Calculated properties

Calculations on PbCa₂S₃ (space group P3̄m1, trigonal) with DFT (r2SCAN) yield a lowest zone-centre optic mode frequency (negative when imaginary) of 58.23 1/cm, a mean κ_lat (T = 300 K) of 2.858 W/(m·K), a basal-plane (⊥ c) lattice thermal conductivity at room temperature of 3.181 W/(m·K), a c-axis phonon thermal conductivity κ_ph at room temperature of 2.211 W/(m·K) and a directionally averaged lattice thermal conductivity at room temperature without isotope scattering of 2.878 W/(m·K). Calculations on NiSi2 (space group Fm-3m) (+1.5% biaxial strain in the (110) plane) with MACE-MPA-0 (machine-learned potential) yield a lowest zone-centre optic mode frequency (negative when imaginary) of 245.7 1/cm. With DFT-PBEsol, we obtain for Ru₅Mo (space group P6̄2m, hexagonal) a lowest zone-centre optic mode frequency (negative when imaginary) of 170.8 1/cm. With hybrid DFT (HSE06), we obtain for InPdCa₂N (space group P4/mmm, tetragonal) a lowest zone-centre optic mode frequency (negative when imaginary) of -73.27 1/cm. With PET-MAD-S 1.6 (machine-learned potential), we obtain for Au₂LaSrSb₂ (space group P3̄m1, trigonal) a lowest zone-centre optic mode frequency (negative when imaginary) of 37.00 1/cm. Calculations on Cu3Au-type Pt₃Ti (at 8 GPa) with MEAM (force field) yield a lowest zone-centre optic mode frequency (negative when imaginary) of 134.9 1/cm. Calculations on beta-Si3N4 (space group P63/m) (+1.12% shear strain between [0001] and [11-20]) with DFT (r2SCAN) yield a lowest zone-centre optic mode frequency (negative when imaginary) of 185.0 1/cm. With DFT-PBEsol, we obtain for Cu₄MgP₂ (space group P4₂/mnm, tetragonal) (-2.4% biaxial strain in the (001) plane) a lowest zone-centre optic mode frequency (negative when imaginary) of 87.66 1/cm.